First-principles data

Formula & Symmetry & Method & Remark & Result \\
\hline
YScIn$_2$O$_6$ & P$\bar{3}$m1, trigonal & DFT-PBEsol & - & cell volume V (Z = 1) 134.4 Å³ \\
Ge3Te4 & R-3m & r²SCAN+rVV10 & - & cell volume V (hexagonal axes) 571.2 Å³; number of formula units Z 3; volume per atom 27.20 Å³ \\
BaHo$_2$FeS$_5$ & I4/mcm, tetragonal & DFT-PBE & - & cell volume V 784.1 Å³; number of atoms in the cell 36 \\
SeO2 & P42/mnm & r²SCAN+D3(BJ) & - & cell volume V 70.16 Å³; number of atoms in the cell 6 \\
Sr$_3$Cu$_2$Fe$_2$O$_5$Se$_2$ & I4/mmm, tetragonal & DFT-r2SCAN & - & cell volume V (28 atoms) 422.0 Å³; volume per atom 15.07 Å³ \\
CaRu$_2$S$_5$O & Cm, monoclinic & DFT-PBEsol & - & cell volume V (Z = 2) 288.5 Å³ \\
Ti$_4$AgInN$_2$ & P$\bar{6}$m2, hexagonal & optB88-vdW & - & cell volume V (8 atoms) 112.5 Å³; volume per atom 14.06 Å³ \\
RuAl (ruthenium monoaluminide) & R$\bar{3}$m, rhombohedral & MACE-MPA-0 (machine-learned potential) & - & cell volume V (hexagonal axes, Z = 3) 81.76 Å³ \\
MgLaCu2 & P63/mmc & DFT (LDA) & - & cell volume V (Z = 2) 154.2 Å³ \\
Pb$_2$TeSe & P4/mmm, tetragonal & DFT-r2SCAN & - & cell volume V 128.5 Å³; number of formula units Z 1 \\
TiWCN & Cm, monoclinic & SCAN & - & cell volume V 240.2 Å³; number of atoms in the cell 24 \\
Cd$_3$Y$_3$RhCuZn & P$\bar{6}$2c, hexagonal & DFT-PBEsol & - & cell volume V (Z = 2) 367.2 Å³ \\
Zn$_3$Cd & R$\bar{3}$m, rhombohedral & GAM & doubtful: it relaxed to a cell whose proportions differ from the given one's by over 8% & cell volume V (hexagonal axes) 215.9 Å³; number of formula units Z 3 \\
Cs$_2$MgSi$_4$Te$_8$ & I$\bar{4}$2m, tetragonal & DFT-r2SCAN & - & cell volume V 1293 Å³; number of atoms in the cell 30; volume per atom 43.09 Å³ \\
Fe4HoGe2 & Pnnm & DFT-PBE & - & cell volume V 202.3 Å³; number of atoms in the cell 14; volume per atom 14.45 Å³ \\
MgLa$_2$TiO$_6$ & R$\bar{3}$, rhombohedral & DFT-PBE & - & cell volume V (hexagonal axes) 371.9 Å³; number of formula units Z 3 \\